First-principles data

When Pnma CaSc2O4(100) on P-3m1 Hf2N2S(0001) is calculated with r2SCAN+rVV10, the work of separation is 0.99 J/m^2, the minimum distance across the interface d_min is 2.00 Å and the interface dipole (ID) is -2.05 eV.